DFT results

formula; space group; functional; result
YRu2Ga2C; P4/mmm; HSE06; "unit-cell volume 90.82 Å³; number of formula units Z 1"
cubic SrZrO3; Pm-3m; PET-OMAD-S+D3(BJ) (machine-learned potential); conventional cell volume (Z = 1) 69.09 Å³
MgSc2HfO6; R3; r2SCAN; "cell volume (hexagonal axes, 30 atoms) 347.4 Å³; volume per atom 11.58 Å³"
Ta3Pd; Cmmm; HSE06; "unit cell volume 136.8 Å³; number of formula units Z 2"